DFT results

Sr2Cu3AgAs4 (#115) by r2SCAN meta-GGA => plasma energy ħω_p 4.25 eV, RMS Fermi velocity 5.97 ×10⁵ m/s, ρλ 18.1 ×10⁻¹⁶ Ω m², lowest plasma frequency ωp 2.27 eV, maximum Drude plasma frequency 4.95 eV, product of bulk resistivity and mean free path (ρ0λ) along the optimal axis 13.6 ×10⁻¹⁶ Ω m²
K4HoAc3S8 (#166) by r2SCAN+rVV10 => in-plane (ab) electron effective mass 0.55 m0, conduction-band effective mass along c 0.87 m0
rhombohedral BiAlO3 (R3c), Bi vacancy by r2SCAN with HSE06 band edges => zero-phonon transition energy for electron capture by the q = -2 defect 3.42 eV, E_rel (e⁻ capture at q = -2) 1.14 eV, mean phonon energy Eph for capture of an electron by the -2 charge state 56 meV, lower bound on the Huang–Rhys factor S for electron capture in charge state -2 20.3, classical barrier height Eb for radiationless electron capture at defect charge -2 1.14 eV, photoluminescence peak energy for radiative recombination of a conduction-band electron with the defect in charge state -2 2.28 eV
La2PdTe (#166) by HSE03 => density of states N(E) averaged over approximately EF ± 0.2 eV 0.487 states/eV per atom, average Fermi velocity 2.036 10⁵ m/s, VRH shear modulus G 19.13 GPa, Young's modulus (Voigt–Reuss–Hill average) 51.47 GPa, C11 79.16 GPa, C12 38.11 GPa
Au3ScO6 (#2), at T = 300 K by r2SCAN meta-GGA => lattice thermal conductivity κL of an individual 100 nm crystallite along the a axis 5.5 W/m·K, intragrain lattice thermal conductivity along b for a grain size of 100 nm 7.8 W/m·K, κL along c in a single 100 nm grain 6.6 W/m·K
Pt5Au (#65) by DFT (PBEsol) => lowest Γ-point phonon frequency excluding acoustic modes (imaginary reported as negative) 96.39 cm⁻¹
a-Zr0.33Ti0.3Hf0.23Al0.14O1.93 by r2SCAN+rVV10 (remark: a learned potential made the glass; this method failed its lab check; its conductivities tend to be low) => κ at room temperature in the Allen-Feldman model 0.973 W/m·K, thermal diffusivity at room temperature 0.383 mm²/s
Mg3Pt2Au (#123) by r2SCAN meta-GGA => maximum phonon energy 43 meV
In3Sn3Se8 (#166) by r2SCAN+rVV10 => number of 5s electrons per indium atom in filled states 1.0, mean energy of the filled indium 5s states measured from the Fermi level -6.66 eV, number of 5p electrons per indium atom in filled states 1.6, number of 5s electrons per tin atom in filled states 1.8, mean energy of the filled tin 5s states measured from the Fermi level -5.94 eV, number of 5p electrons per tin atom in filled states 1.8
GeAsSe (Pnna), (001) surface by RPBE => RPBE-calculated oxygen adsorption energy ΔE_O* 1.70 eV, energy of adsorption of CO (GGA-RPBE) -0.02 eV, difference in adsorption energy (O minus CO) calculated with the RPBE functional 1.72 eV
TiCoGe (P-62m) by r2SCAN meta-GGA (remark: doubtful: the cells may be in different spin or electronic states, so their differences needn't come from the stated change) => magnetization M 0.18 μ_B/atom
YRh4Zn3 (#123) by r2SCAN meta-GGA => average partial charge on yttrium by Bader partitioning 1.61 e, average partial charge on rhodium by Bader partitioning -0.67 e, average partial charge on zinc by Bader partitioning 0.35 e
Na2Y2O(BO3)2 (#14), at T = 300 K by r2SCAN meta-GGA => median MFP of heat-carrying phonons 11 nm, median velocity of the phonons responsible for heat conduction 3.1 km s⁻¹, median phonon lifetime (heat-carrying modes) 3.2 ps
MgIr2O6 (#65) by r2SCAN meta-GGA => density of states N(E) averaged over approximately EF ± 0.4 eV 0.476 states/eV per atom, relative energy vs. P42/mnm ordering 25.68 meV per atom
Sr3P4 (#43) by r2SCAN+rVV10 => number of 3p electrons per phosphorus atom in filled states 4.2, VBM-referenced center of mass of the occupied P 3p partial DOS -2.36 eV
Sr4Ag2N (#139) by r2SCAN meta-GGA => reflectance at a wavelength of 450 nm 35 %, reflectance at a wavelength of 550 nm 37 %, reflectance at a wavelength of 633 nm 34 %, reflectance at a wavelength of 650 nm 35 %